DFT results

Ga1 Ge1 Mn1 (No. 129), substitutional copper impurity at the germanium site, site fraction 1/8
functional: WC
remark: doubtful: it includes the strain energy of another functional's geometry
substitution energy E_sub: 0.09 eV

Ge5 La8 Te1 (No. 82), substitutional lead impurity at the germanium site (site 1 of 2), site fraction 1/10
functional: revTPSS
remark: doubtful: it includes the strain energy of another functional's geometry
substitution energy E_sub: 0.81 eV

Pd1 Te2 (No. 164), substitutional iron impurity at the palladium site, site fraction 1/9
functional: rMS-RPBEl
remark: doubtful: it includes the strain energy of another functional's geometry
substitution energy E_sub: 0.76 eV

Ruddlesden-Popper Ba2SnO4 (I4/mmm), As substituting for O (next to 1 Sn), 1 in 20
functional: r²SCAN+D3(BJ)
remark: doubtful: it includes the strain energy of another functional's geometry
substitution energy E_sub: 6.37 eV

Rh6 Sb1 Sn1 (No. 225), substitutional arsenic impurity at the tin site, site fraction 1/4
functional: hybrid DFT (HSE06)
substitution energy E_sub: 0.12 eV

Cd1 Se1 Te1 Zn1 (No. 24), substitutional phosphorus impurity at the selenium site (site 2 of 2), site fraction 1/8
functional: DFT (r2SCAN)
substitution energy E_sub: 1.91 eV

Ag2 S1 Sn1 Te3 Zn1 (No. 8), substitutional iodine impurity at the tellurium site (site 2 of 2), site fraction 1/12
functional: rev-vdW-DF2
remark: doubtful: it includes the strain energy of another functional's geometry
substitution energy E_sub: -0.51 eV

Ir1 O5 W1 (No. 38), substitutional fluorine impurity at the oxygen site (next to 2 Ir and 1 W), site fraction 1/20
functional: r²SCAN-L
remark: doubtful: it includes the strain energy of another functional's geometry
substitution energy E_sub: 0.04 eV

Ba3 In2 O6 (No. 139), substitutional thallium impurity at the indium site, site fraction 1/6
functional: DFT (PBEsol)
substitution energy E_sub: 2.31 eV

Yb1 Zn11 (No. 141), substitutional cadmium impurity at the zinc site (site 1 of 3), site fraction 1/22
functional: DFT (PBEsol)
substitution energy E_sub: 0.09 eV

B2 Mo5 P1 (No. 69), substitutional sulfur impurity at the phosphorus site, site fraction 1/4
functional: DFT (PBEsol)
substitution energy E_sub: 1.24 eV

O6 Sn5 (No. 14), substitutional nitrogen impurity at the oxygen site (site 2 of 3), site fraction 1/24
functional: r²SCAN+rVV10
substitution energy E_sub: 4.44 eV

Ni6 Sc1 Si6 (No. 162), substitutional cobalt impurity at the nickel site, site fraction 1/18
functional: hybrid DFT (HSE06)
substitution energy E_sub: 0.58 eV

Ir1 Ni1 O6 Sr3 (No. 167), substitutional aluminum impurity at the nickel site, site fraction 1/4
functional: DFT (r2SCAN)
substitution energy E_sub: -4.55 eV

InGaS3 (P61), Si substituting for Ga, 1 in 6
functional: r²SCAN+rVV10+SOC
substitution energy E_sub: 1.35 eV

WMoAl2N4 (P3m1), C substituting for N (next to 4 Al), 1 in 16
functional: PET-OMat-S+D3(BJ) (machine-learned potential)
substitution energy E_sub: 4.32 eV

Ta5Al3 (Fmmm), Sn substituting for Ta (14-fold site), 1 in 20
functional: hybrid DFT (HSE06)
substitution energy E_sub: 1.35 eV

As1 In6 P3 Sb2 (No. 6), substitutional silicon impurity at the phosphorus site (site 2 of 3), site fraction 1/6
functional: SevenNet-0 (machine-learned potential)
substitution energy E_sub: 0.89 eV

Mo3Zn2N (P4132), O substituting for N, 1 in 4
functional: r²SCAN+D3(BJ)
remark: doubtful
substitution energy E_sub: -0.40 eV

Au3 Sb2 Sn2 (No. 12), substitutional lithium impurity at the gold site (7-fold site), site fraction 1/12
functional: DFT (r2SCAN)
substitution energy E_sub: -0.23 eV

Ag2 As2 Ba1 Ca1 (No. 164), substitutional lead impurity at the silver site, site fraction 1/8
functional: DFT (PBEsol)
substitution energy E_sub: 1.41 eV

Mg1 Pt3 (No. 65), substitutional lithium impurity at the magnesium site, site fraction 1/8
functional: optB86b-vdW
remark: doubtful: it includes the strain energy of another functional's geometry
substitution energy E_sub: 0.50 eV

CdI2-type ZrTe₂, substitutional lead impurity at the zirconium site, site fraction 1/9
functional: r²SCAN+D3(BJ)
substitution energy E_sub: 3.35 eV

Ag1 Mg1 Pd2 (No. 123), substitutional gold impurity at the palladium site, site fraction 1/16
functional: DFT (LDA)
remark: doubtful: it includes the strain energy of another functional's geometry
substitution energy E_sub: -0.19 eV